First-principles data

* tetragonal Ni2ReTa2 (I4/mmm): r²SCAN unit cell volume (10 atoms) 142.3 Å³, volume per atom 14.23 Å³